We ran r2SCAN+rVV10 on A15 Nb$_3$Te(110)/rhombohedral RbErO$_2$(10-14) and found that its shortest film–substrate distance is 2.05 Å and its potential step due to the interface dipole is 3.50 eV.
When orthorhombic Nb$_2$B$_3$(010)/rhombohedral Bi$_2$Te$_3$(0001) is calculated with r2SCAN+rVV10, the shortest film–substrate distance is 2.78 Å and the potential step due to the interface dipole is -0.230 eV.
When CaF2-type NiSi$_2$(110)/triclinic In$_4$Sn$_3$O$_{12}$(100) is calculated with r2SCAN+rVV10, the shortest film–substrate distance is 1.67 Å and the potential step due to the interface dipole is 0.00531 eV.
When hexagonal Cd(10-11)/cubic CdS(110) is calculated with r2SCAN+rVV10, the shortest film–substrate distance is 2.64 Å and the potential step due to the interface dipole is -0.72 eV.
We ran r2SCAN+rVV10 on tetragonal TaAs(101)/hexagonal BeO(11-20) and found that its shortest film–substrate distance is 2.29 Å and its potential step due to the interface dipole is 0.757 eV.
When Pmmn TaNi3(100) on C2/m HgCdO2(11-1) is calculated with r2SCAN+rVV10, the shortest film–substrate distance is 1.82 Å and the potential step due to the interface dipole is 0.72 eV.
We ran r2SCAN+rVV10 on P4/mmm BaNb4O6(001) on F-43m CdTe(100) and found that its shortest film–substrate distance is 2.44 Å and its potential step due to the interface dipole is -0.849 eV.
When orthorhombic TiSi(210)/cubic SnTe(100) is calculated with r2SCAN+rVV10, the shortest film–substrate distance is 2.71 Å and the potential step due to the interface dipole is 0.29 eV.